Simulation summary

Q: What does PBEsol give for NbIrSi (Pnma)?
A: The volume of the conventional unit cell (12 atoms) is 175.6 Å³.

Q: What does r2SCAN give for LaMg₁₀Pd₂ (Fmmm)?
A: The cell volume (Z = 4) is 1139 Å³ and the volume per atom is 21.91 Å³.

Task: estimate the r2SCAN result for zinc-blende ZnSe (F-43m).
Answer: unit cell volume (8 atoms) 181.8 Å³

Q: What does HSE06 give for lithium aluminum selenide (Cm)?
A: The conventional cell volume is 184.8 Å³ and the number of atoms in the cell is 8.

Task: estimate the r2SCAN result for BaCuF₄ (R3̄).
Answer: cell volume V (hexagonal axes, Z = 9) 861.8 Å³

Task: estimate the PBE result for Li₂TaSbO₆ (R3̄).
Answer: cell volume V (hexagonal axes) 324.0 Å³, number of atoms in the cell 30 and volume per atom 10.80 Å³

Q: What does PBEsol give for B₂AsN (P4̄m2)?
A: The cell volume V is 37.81 Å³ and the number of atoms in the cell is 4.

Q: What does r2SCAN give for AgCu2In (P-6m2)?
A: The cell volume is 70.93 Å³ and the number of formula units Z is 1.

Task: estimate the r2SCAN result for Cd₆TeS₄Se (Cm).
Answer: unit cell volume 660.3 Å³, number of formula units Z 2 and volume per atom 27.51 Å³

Task: estimate the r2SCAN result for WOs4 (Cmcm).
Answer: cell volume V 287.8 Å³ and number of atoms in the cell 20

Q: What does PBE give for PbSnTe₂ (R3̄m)?
A: The conventional cell volume (hexagonal axes, Z = 3) is 410.1 Å³.

Q: What does HSE06 give for Nb₄Se₃S (P6̄m2)?
A: The volume of the unit cell (8 atoms) is 136.0 Å³.

Task: estimate the rev-vdW-DF2 result for cadmium sulfide (R3̄m).
Answer: unit cell volume (hexagonal axes) 297.1 Å³ and number of formula units Z 6

Q: What does SevenNet-0 (machine-learned potential) give for Ga4PAsSb2 (Pmm2)?
A: The cell volume V is 206.1 Å³ and the number of formula units Z is 1.

Q: What does r²SCAN+rVV10 give for TiNiSb (F4̄3m)?
A: The unit cell volume is 204.6 Å³ and the number of formula units Z is 4.

Task: estimate the r2SCAN result for Li₅MnN₄ (P4̄m2).
Answer: unit cell volume 196.0 Å³ and number of atoms in the cell 20

Task: estimate the r²SCAN+rVV10 result for CaSnTi₂O₆ (P4mm).
Answer: cell volume V 123.3 Å³ and number of formula units Z 1

Task: estimate the r2SCAN result for TlSe-type InGaTe2 (I4/mcm).
Answer: unit cell volume 494.8 Å³ and number of formula units Z 4

Q: What does SCAN give for CaMgC₄ (Cmmm)?
A: The conventional cell volume is 180.6 Å³, the number of formula units Z is 2 and the volume per atom is 15.05 Å³.

Task: estimate the PET-OMat-S (machine-learned potential) result for InSc₂N₃ (Immm).
Answer: unit cell volume 144.3 Å³ and number of formula units Z 2

Task: estimate the HSE06 result for Cu₂InSe₂S (C2/m).
Answer: conventional cell volume (Z = 16) 2139 Å³

Task: estimate the PBEsol result for ZnNa₂SiSe₄ (Fmm2).
Answer: unit-cell volume (Z = 4) 827.6 Å³

Q: What does r²SCAN+D3(BJ) give for Sb7PS12 (Pm)?
A: The volume of the conventional unit cell is 480.0 Å³ and the number of formula units Z is 1.

Q: What does PBEsol give for Ga₅Ge (Cmmm)?
A: The unit cell volume (12 atoms) is 214.8 Å³.

Q: What does HSE06 give for FePtAl2 (P4/mmm)?
A: The cell volume V is 50.55 Å³ and the number of formula units Z is 1.

Q: What does vdW-DF-cx give for SnVGe₂ (P4̄m2)?
A: The unit cell volume is 104.7 Å³ and the number of formula units Z is 1.

Q: What does r²SCAN+U give for manganese hexafluorozirconate (P6₃/mmc)?
A: The unit-cell volume (Z = 2) is 280.6 Å³.

Task: estimate the r2SCAN result for ScRh₆Sb₄ (P6̄m2).
Answer: unit-cell volume 195.4 Å³, number of atoms in the cell 11 and volume per atom 17.76 Å³

Q: What does WC give for NiAu₃ (I4/mmm)?
A: The unit-cell volume (8 atoms) is 126.0 Å³.

Q: What does r²SCAN+rVV10 give for CoTi₂S₄ (C2/m)?
A: The unit cell volume (14 atoms) is 215.1 Å³.

Task: estimate the r2SCAN result for Pd₅GeTe₂ (I4/mmm).
Answer: unit cell volume (Z = 2) 314.7 Å³ and volume per atom 19.67 Å³

Task: estimate the r²SCAN+U result for Sr₂NbVO₆ (I4/m).
Answer: volume of the unit cell 248.6 Å³ and number of formula units Z 2